Calculated properties

| Formula | Space group | Theory | Result |
|---|---|---|---|
| LaPtAu | Imm2 | DFT-r2SCAN | energy above the convex hull 47 meV/atom; cohesion energy 5.34 eV per atom; total density of states (TDOS) at E$_{F}$ 0.53 per eV per atom; bare Sommerfeld coefficient 3.78 mJ/(mol K²); theoretical density 12.58 g/cm³; formation energy E$_{f}$ calculated with spin–orbit coupling (SOC) -0.972 eV per atom |
| hexagonal CaSb$_{3}$Zn$_{3}$ | P6$_{3}$/m, #176 | r2SCAN+rVV10 | energy above the convex hull 142 meV/atom; cohesion energy 2.50 eV per atom; total density of states (TDOS) at E$_{F}$ 0.41 per eV per atom; bare Sommerfeld coefficient 6.79 mJ/(mol K²); theoretical density 4.93 g/cm³; formation energy E$_{f}$ calculated with spin–orbit coupling (SOC) -0.273 eV per atom |
| BaMg2Zn2Ge2 | R-3m | DFT-r2SCAN | energy above the convex hull 102 meV/atom; cohesion energy 2.64 eV per atom; total density of states (TDOS) at E$_{F}$ 0.23 per eV per atom; bare Sommerfeld coefficient 3.85 mJ/(mol K²); theoretical density 5.03 g/cm³ |
| orthorhombic K$_{2}$Fe$_{4}$Cm$_{2}$O$_{11}$ | Cmmm, #65 | r2SCAN+U | energy above the convex hull 29 meV/atom; total density of states (TDOS) at E$_{F}$ 0.15 per eV per atom; bare Sommerfeld coefficient 0.42 ×10⁻⁴ k_B/K per atom; theoretical density 7.00 g/cm³; total moment μ$_{tot}$ 0.00 μB per formula unit; formation energy E$_{f}$ calculated with spin–orbit coupling (SOC) -2.166 eV per atom |
| orthorhombic Pd$_{3}$PtSb$_{2}$ | Cmc2$_{1}$, #36 | DFT-r2SCAN | energy above the convex hull 15 meV/atom; cohesion energy 4.27 eV per atom; total density of states (TDOS) at E$_{F}$ 0.23 per eV per atom; bare Sommerfeld coefficient 3.24 mJ/(mol K²); theoretical density 11.79 g/cm³; formation energy E$_{f}$ calculated with spin–orbit coupling (SOC) -0.407 eV per atom |
| trigonal InN$_{6}$Sc$_{4}$Y | P$\bar{3}$m1, #164 | DFT-r2SCAN | softest optical mode frequency at q = 0 (negative if unstable) 83.31 cm^-1; mean linear expansion coefficient α at 300 K 8.523 10⁻⁶/K; heat-capacity-weighted average of the mode Grüneisen parameters at 300 K 1.895; constant-pressure heat capacity at 300 K 239.5 J/(mol K); absolute entropy at 298.15 K 225.8 J/(mol K) |
| tetragonal AgPd$_{14}$Sb | I4/mmm, #139 | r2SCAN, harmonic | high-to-low edge ratio of the lowest-lying vibrational band gap at the r2SCAN level (1 if no gap opens) 1; phonon zero-point energy computed with the r2SCAN functional 25.4 meV/atom; vibrational entropy S$_{vib}$ at 298 K (r2SCAN) 598 J/(mol K) |
| orthorhombic Al$_{4}$Ba$_{3}$Pt$_{4}$ | Cmcm, #63 | DFT-r2SCAN | energy above the convex hull 16 meV/atom; cohesion energy 4.88 eV per atom; total density of states (TDOS) at E$_{F}$ 0.49 per eV per atom; bare Sommerfeld coefficient 12.5 mJ/(mol K²); theoretical density 8.21 g/cm³; formation energy E$_{f}$ calculated with spin–orbit coupling (SOC) -0.929 eV per atom |
| orthorhombic AuScZnZr | Pmm2, #25 | DFT-r2SCAN | energy above the convex hull 69 meV/atom; cohesion energy 4.18 eV per atom; total density of states (TDOS) at E$_{F}$ 0.54 per eV per atom; bare Sommerfeld coefficient 5.12 mJ/(mol K²); theoretical density 8.71 g/cm³; formation energy E$_{f}$ calculated with spin–orbit coupling (SOC) -0.541 eV per atom |
| L10 PtV | - | PBEsol+DMFT | coefficient of the T-linear term in the electronic heat capacity 4.652 mJ/(mol K²) |
| tetragonal CaRh$_{2}$Y | P4/mmm, #123 | DFT-r2SCAN | energy above the convex hull 40 meV/atom; cohesion energy 4.88 eV per atom; total density of states (TDOS) at E$_{F}$ 0.36 per eV per atom; bare Sommerfeld coefficient 3.40 mJ/(mol K²); theoretical density 7.09 g/cm³ |
| KNaZnO2 | C2/c | DFT-r2SCAN | phonon entropy S$_{ph}$(50 K) 13.5 J/(mol K); phonon entropy S$_{ph}$(100 K) 42.0 J/(mol K); phonon entropy S$_{ph}$(200 K) 95.5 J/(mol K); phonon entropy S$_{ph}$(298 K) 136.0 J/(mol K); phonon entropy S$_{ph}$(600 K) 216.5 J/(mol K); phonon entropy S$_{ph}$(1000 K) 279.0 J/(mol K) |
| YRhPtIn | F-43m | DFT-r2SCAN | energy above the convex hull 87 meV/atom; cohesion energy 5.27 eV per atom; total density of states (TDOS) at E$_{F}$ 0.67 per eV per atom; bare Sommerfeld coefficient 6.32 mJ/(mol K²); theoretical density 11.17 g/cm³; formation energy E$_{f}$ calculated with spin–orbit coupling (SOC) -0.846 eV per atom |
| tetragonal GeSiSn$_{2}$ | I$\bar{4}$2d, #122 | DFT-r2SCAN | phonon entropy S$_{ph}$(50 K) 19.2 J/(mol K); phonon entropy S$_{ph}$(100 K) 50.0 J/(mol K); phonon entropy S$_{ph}$(200 K) 100.0 J/(mol K); phonon entropy S$_{ph}$(298 K) 135.6 J/(mol K); phonon entropy S$_{ph}$(600 K) 202.0 J/(mol K); phonon entropy S$_{ph}$(1000 K) 252.4 J/(mol K) |
| LiSr2Pt4Si3 | P-4m2 | DFT-r2SCAN | energy above the convex hull 20 meV/atom; cohesion energy 5.16 eV per atom; total density of states (TDOS) at E$_{F}$ 0.50 per eV per atom; bare Sommerfeld coefficient 11.8 mJ/(mol K²); theoretical density 9.48 g/cm³; formation energy E$_{f}$ calculated with spin–orbit coupling (SOC) -0.946 eV per atom |
| monoclinic Au$_{13}$Ga$_{5}$ | Pm, #6 | DFT-r2SCAN | energy above the convex hull 59 meV/atom; cohesion energy 3.33 eV per atom; total density of states (TDOS) at E$_{F}$ 0.23 per eV per atom; bare Sommerfeld coefficient 9.9 mJ/(mol K²); theoretical density 15.76 g/cm³; formation energy E$_{f}$ calculated with spin–orbit coupling (SOC) -0.073 eV per atom |